First-principles data

Ga<sub>4</sub>SnSb<sub>2</sub>Se (I-4, No. 82) by DFT (r2SCAN) → volume of the conventional unit cell (16 atoms) 447.2 Å³
Pt-Ni-Ti compound Pt<sub>2</sub>NiTi<sub>3</sub> (R3m, No. 160) by DFT (r2SCAN) → volume of the conventional unit cell (hexagonal axes) 319.0 Å³, number of atoms in the cell 18
TaV2C2 (R-3m) by PET-MAD-S 1.6 (machine-learned potential) → volume of the conventional unit cell (hexagonal axes, 15 atoms) 164.6 Å³
Cd<sub>3</sub>S<sub>2</sub>Se (R3, No. 146) by DFT (r2SCAN) → volume of the conventional unit cell (hexagonal axes) 956.8 Å³, number of atoms in the cell 36
ordered Mg<sub>0.2</sub>Hg<sub>0.4</sub>Zn<sub>0.4</sub>Se (I-4m2, No. 119) by r²SCAN+D4 → volume of the conventional unit cell 514.2 Å³, number of atoms in the cell 20
hafnium tin selenide HfSn<sub>2</sub>Se<sub>6</sub> (C2/m, No. 12) by r²SCAN+D3(BJ) → volume of the conventional unit cell (Z = 2) 471.9 Å³
Ge<sub>3</sub>Se<sub>4</sub> (P-1, No. 2) by r²SCAN+rVV10 → volume of the conventional unit cell 355.9 Å³, number of atoms in the cell 14
Sc-Co-Zn compound Sc<sub>4</sub>Co<sub>3</sub>Zn (P4/mmm, No. 123) by DFT (r2SCAN) → volume of the conventional unit cell (8 atoms) 130.7 Å³
Ti3O (Immm) by DFT (r2SCAN) → volume of the conventional unit cell (Z = 2) 108.5 Å³
barium iridium oxide Ba<sub>3</sub>IrO<sub>6</sub> (I4/m, No. 87) by DFT (r2SCAN) → volume of the conventional unit cell (100 atoms) 1647 Å³
Ta4As5P3 (P1) by DFT (PBEsol) → volume of the conventional unit cell 202.4 Å³, number of formula units Z 1
body-centered cubic palladium by PBE+rVV10L → volume of the conventional unit cell 30.37 Å³, number of atoms in the cell 2